DFT results

CaLaZn2As2 (space group P-3m1) / PET-OMat-S (machine-learned potential) / G_Hill: 37.27 GPa / modulus of elasticity (Hill average): 90.76 GPa / elastic constant C11: 112.0 GPa / elastic constant C12: 30.22 GPa / elastic constant C13: 34.51 GPa / elastic constant C33: 69.90 GPa
TiNb2Mo (space group Fm-3m) / PET-OMAD-S (machine-learned potential) / G_Hill: 32.36 GPa / modulus of elasticity (Hill average): 90.93 GPa / elastic constant C11: 214.2 GPa / elastic constant C12: 131.7 GPa / elastic constant C44: 27.49 GPa / ν_H: 0.405
BGe2As (space group I-42d) / PET-MAD-S 1.6 (machine-learned potential) / G_Hill: 58.96 GPa / modulus of elasticity (Hill average): 145.0 GPa / elastic constant C11: 149.2 GPa / elastic constant C12: 58.92 GPa / elastic constant C13: 60.41 GPa / elastic constant C33: 146.4 GPa
CsK2F3 (space group P-3m1) / vdW-DF-cx / G_Hill: 16.10 GPa / modulus of elasticity (Hill average): 40.69 GPa / elastic constant C11: 49.13 GPa / elastic constant C12: 15.89 GPa / elastic constant C13: 21.20 GPa
Au2Pd3Sn2 (space group C2/m) / PET-OMAD-S (machine-learned potential) / G_Hill: 19.48 GPa / modulus of elasticity (Hill average): 55.67 GPa / ν_H: 0.429 / longitudinal sound velocity v_l (polycrystalline): 3.436 km s⁻¹ / aggregate shear-wave velocity V_S: 1.215 km s⁻¹ / elastic Debye temperature θ_D: 159.6 K
BeAg2IBr3 (space group Cm) / PET-OMAD-S (machine-learned potential) / G_Hill: 4.22 GPa / modulus of elasticity (Hill average): 11.68 GPa / Γ-point frequency of the computational cell's topmost phonon branch: 482.2 1/cm / mixing energy relative to BeAg2I4 and BeAg2Br4 in the I-42m structure: -0.592 meV per atom / ν_H: 0.384 / longitudinal sound velocity v_l (polycrystalline): 2.178 km s⁻¹
InGa4BAs6 (space group P3m1) / DFT-PBEsol / G_Hill: 40.07 GPa / modulus of elasticity (Hill average): 101.2 GPa / elastic constant C11: 123.9 GPa / elastic constant C12: 45.34 GPa / elastic constant C13: 36.43 GPa / elastic constant C33: 157.2 GPa
KVS2 (space group R3m) / PET-OMat-S (machine-learned potential) / G_Hill: 13.89 GPa / modulus of elasticity (Hill average): 38.46 GPa / elastic constant C11: 70.62 GPa / elastic constant C12: 63.04 GPa / elastic constant C13: 32.06 GPa / elastic constant C33: 105.7 GPa
TaTiW2 (space group Fm-3m) / SevenNet-0 (machine-learned potential) / G_Hill: 37.66 GPa / modulus of elasticity (Hill average): 106.7 GPa / elastic constant C11: 267.6 GPa / elastic constant C12: 184.4 GPa / elastic constant C44: 35.25 GPa / ν_H: 0.416
Zr4TaC5 (space group I4/m) / PET-OMAD-S (machine-learned potential) / G_Hill: 155.0 GPa / modulus of elasticity (Hill average): 379.7 GPa / elastic constant C11: 488.8 GPa / elastic constant C12: 117.6 GPa / elastic constant C13: 83.50 GPa / elastic constant C33: 524.1 GPa
Ba4Pd4Li3AuZn4 (space group R3m) / PET-OMat-S (machine-learned potential) / G_Hill: 13.94 GPa / modulus of elasticity (Hill average): 37.17 GPa / elastic constant C11: 70.35 GPa / elastic constant C12: 36.65 GPa / elastic constant C13: 19.63 GPa / elastic constant C33: 51.83 GPa
Hf2NbCN (space group R3m) / PET-MAD-S 1.6 (machine-learned potential) / G_Hill: 96.48 GPa / modulus of elasticity (Hill average): 248.3 GPa / elastic constant C11: 359.7 GPa / elastic constant C12: 101.6 GPa / elastic constant C13: 116.2 GPa / elastic constant C33: 357.8 GPa